Simulation summary

| Compound | Symmetry | Case | Functional | Remark | Result |
|---|---|---|---|---|---|
| CuMgGaSe3 | Cm | - | r2SCAN+rVV10 | - | volume 23.0 Å3/atom |
| LaMg3Sb3 | R-3 | valence-band holes | HSE06 + spin-orbit coupling | - | maximum power factor divided by relaxation time at 300 K 3.3 ×10¹⁰ W/(m K² s); maximum power factor divided by relaxation time at 600 K 11 ×10¹⁰ W/(m K² s); maximum power factor divided by relaxation time at 900 K 21 ×10¹⁰ W/(m K² s) |
| rutile GeO2 | P42/mnm | N on O's site next to N on O's site | r²SCAN | - | ε(3+/2+) − Ev 0.14 eV; ε(2+/0) − Ev 0.37 eV; ε(0/-) − Ev 1.28 eV; ε(-/2-) − Ev 1.75 eV |
| Hf2N2Se | P6_3/mmc | arsenic incorporated on the selenium sublattice, growth conditions most conducive to defect formation | r2SCAN with HSE06 band edges | - | formation energy in the +1 charge state with the Fermi level at the valence band maximum 0.60 eV; formation energy in the 0 charge state with the Fermi level at the valence band maximum 0.62 eV; formation energy in the -1 charge state with the Fermi level at the valence band maximum 1.06 eV |
| hafnium pentatelluride | Cmcm | - | vdW-DF-cx | - | formation energy per atom -0.42 eV/atom |
| CdZn3Se2Te2 | R3m | - | HSE | - | frequency of the lowest Γ-point optical mode (negative values denote imaginary frequencies) 30.59 cm⁻¹ |
| Ti3TcZn2 | P4/mmm | - | r²SCAN | - | formation energy per atom -0.39 eV/atom |
| HfCoPtZn | F-43m | - | r²SCAN | - | unscreened Drude plasma energy 3.90 eV; position of the lowest plasmon resonance 14.81 eV; solar-weighted absorptance of an optically thick sample 48 %; light transmittance τv of a 10 nm layer 25 %; mean imaginary part of the interband dielectric function from 800 to 2500 nm 24 |
| Zr4N2AsSb | P-6m2 | - | LAK | - | density of electronic states g(E) within roughly 0.2 eV on either side of the Fermi level 0.348 states/eV per atom |
| K2(OH)Br | P21/m | - | r²SCAN | - | energy offset between the first and second valence bands 0.00 eV |
| ErSi/AlGaSb2(110) | - | - | r2SCAN with HSE06 band edges | this method failed a lab check: a barrier's change between two contacts on one III–V crystal; this method failed a lab check: a barrier's change between two nitrides or other such compounds on Si or Ge; 4f levels left out | n-type Schottky barrier 0.206 eV; p-type Schottky barrier 0.642 eV |
| LiTlHPO3 | C2 | - | r²SCAN | - | Kurtz–Perry effective second-harmonic generation coefficient dKP 2.51 pm/V; maximum SHG coefficient d for parallel pump and harmonic polarizations 3.59 pm/V; Miller's ratio 0.191 pm/V |
| Ba4Pd2Zn | Cm | - | r²SCAN | - | formation energy per atom -0.39 eV/atom |
| Y4OsCl4 | C2/c | - | r2SCAN+rVV10 | - | binding energy per atom relative to free atoms (SOC included) 5.19 eV/atom |
| dizinc titanate | Imma | valence-band holes | r2SCAN + spin-orbit coupling | - | Seebeck coefficient α for a doping density of 1e+18/cm³ at 900 K 750 μV K⁻¹; Seebeck coefficient α for a doping density of 1e+19/cm³ at 900 K 552 μV K⁻¹; Seebeck coefficient α for a doping density of 1e+20/cm³ at 900 K 357 μV K⁻¹; Seebeck coefficient α for a doping density of 1e+21/cm³ at 900 K 185 μV K⁻¹ |
| Mg2NiCd | Fm-3m | - | MACE-MPA-0 (machine-learned potential) | - | Voigt–Reuss–Hill shear modulus 22.35 GPa; VRH Young's modulus 60.26 GPa; C11 76.69 GPa; C12 60.97 GPa; C44 43.48 GPa; Voigt-Reuss-Hill Poisson ratio ν_VRH 0.348 |
| La2BiTe | I4_1/amd | - | r2SCAN+rVV10 | - | C11 146 GPa; C12 12.9 GPa; C13 13.1 GPa; C33 143 GPa; C44 16.8 GPa; C66 17.3 GPa |
| Cu7ZnAl4 | P-1 | - | r²SCAN | - | C24 0.4 GPa; C25 -2.7 GPa; C26 -39.4 GPa; C34 -0.9 GPa; C35 3.1 GPa; C36 42.2 GPa |
| NiInCr4S8 | F-43m | - | r²SCAN | - | K0 89 GPa |
| ZnCo2F6 | P-31m | at a temperature of 300 K | r2SCAN+U | - | frequency at 50% cumulative lattice thermal conductivity for 100 nm grains 88 cm⁻¹; frequency at 90% cumulative lattice thermal conductivity for 100 nm grains 225 cm⁻¹ |
| CrTiNbO6 | P42nm | - | r2SCAN+U shifted to the HSE06 gap | - | direct absorption onset at α = 1 μm⁻¹ 3.55 eV; calculated absorption threshold measured from the band-gap energy 0.20 eV; direct absorption onset at α = 10 μm⁻¹ 3.80 eV; direct contribution to the absorption coefficient at 589 nm 0.00 per μm; limiting efficiency of a 0.5-micrometre-thick solar cell based on the direct absorption spectrum 1.1 % |
| cristobalite-type boron arsenate | - | boron-site vacancy | r2SCAN with HSE06 band edges | further charges may be stable | ZPL (e⁻ capture at q = 0) 3.67 eV; relaxation energy for electron capture in charge state 0 1.65 eV; mean phonon energy Eph for capture of an electron by the 0 charge state 77 meV; classical barrier for nonradiative electron capture in the 0 charge state 0.63 eV; PL peak position for radiative electron capture by the 0 charge state 2.03 eV; emission linewidth at 300 K for electron capture by the 0 charge state 0.88 eV |
| CaMgSnF6 | P312 | - | r²SCAN | - | hull distance 123 meV per atom; atomization energy per atom 4.75 eV/atom; ρ 3.65 g/cm³; spin-orbit-corrected formation energy per atom -3.371 eV/atom |
| potassium hexafluoroosmate(V) | R-3 | - | r²SCAN | - | number of 3p electrons per potassium atom in filled states 6.0; centre of gravity of the occupied K 3p states with respect to the top of the valence band -11.00 eV; number of 5d electrons per osmium atom in filled states 5.0; centre of gravity of the occupied Os 5d states with respect to the top of the valence band -4.27 eV; number of 2p electrons per fluorine atom in filled states 5.5; centre of gravity of the occupied F 2p states with respect to the top of the valence band -3.86 eV |